DFT results

| compound | symmetry | case | functional | remark | result |
|---|---|---|---|---|---|
| VS$_{2}$H | R3m | - | r2SCAN-L | - | hole conductivity effective mass (directional harmonic mean) 1.707 m_e |
| Ba$_{4}$CuAuAs$_{2}$ | P4/nmm | superlattice with 2/2 periodicity | AM05 | - | hole conductivity effective mass (directional harmonic mean) 0.330 m_e |
| ordered HgSe$_{0.75}$S$_{0.25}$ | P$\bar{1}$ | - | MVS | - | hole conductivity effective mass (directional harmonic mean) 0.719 m_e; median of the optical transition energies 5.108 eV |
| cubic perovskite sodium tantalate | - | - | mBJ+SOC | doubtful | hole conductivity effective mass (directional harmonic mean) 1.868 m_e |
| ordered ZnS$_{0.5}$Se$_{0.5}$ | R3m | at a pressure of 3 GPa | r2SCAN | - | hole conductivity effective mass (directional harmonic mean) 0.336 m_e |
| YCoZn4 | F-43m | - | r2SCAN | doubtful: the gap is so narrow that the bands may be inverted | hole conductivity effective mass (directional harmonic mean) 0.200 m_e |
| BeCuGaSe$_{3}$ | Cc | (001)-plane biaxial strain: -0.5% | GLLB-SC | - | hole conductivity effective mass (directional harmonic mean) 0.415 m_e |
| CdPb$_{4}$S$_{5}$ | I4/mmm | uniaxial strain ε = -1% along [100] | PBEsol | - | hole conductivity effective mass (directional harmonic mean) 0.197 m_e; total energy per atom referenced to zero strain 0.519 meV atom⁻¹; uniaxial stress σ (positive in tension) -0.629 GPa |
| AsSeI | P2$_{1}$/m | - | rVV10 | doubtful | hole conductivity effective mass (directional harmonic mean) 0.734 m_e |
| KRbH$_{2}$I$_{4}$ | I422 | - | PBEsol | - | hole conductivity effective mass (directional harmonic mean) 0.732 m_e; Voigt–Reuss–Hill shear modulus 5.22 GPa; E$_{VRH}$ 13.38 GPa; highest zone-center phonon frequency of the computed cell 897.6 1/cm; alloy formation enthalpy from the I4/mcm parent compounds RbHI$_{2}$ and KHI$_{2}$ 1.942 meV atom⁻¹; Poisson's ratio from the Hill-averaged bulk and shear moduli 0.281 |
| PbHgS$_{2}$ | P3m1 | - | r2SCAN | doubtful | hole conductivity effective mass (directional harmonic mean) 0.354 m_e |
| SnSi$_{5}$ | Imm2 | - | SCAN+rVV10 | - | hole conductivity effective mass (directional harmonic mean) 0.204 m_e |